Calculated properties

rhombohedral AlNpO3 [No. 167], Mössbauer hyperfine parameters of 237Np | DFT-r2SCAN | isomer shift (IS) at the Np site relative to NpAl2 34 mm/s
Na3CrNp2S6 [C2/m], 237Np Mössbauer spectrum | DFT-r2SCAN | isomer shift (IS) at the Np site relative to NpAl2 18 mm/s
Na3LiNp3Se8 [R-3m], 237Np Mössbauer spectrum | r2SCAN+rVV10 | isomer shift (IS) at the Np site relative to NpAl2 0.00 mm/s
monoclinic AgNpBr6 [No. 12], Mössbauer hyperfine parameters of 237Np | r2SCAN+rVV10 | isomer shift (IS) at the Np site relative to NpAl2 -5 mm/s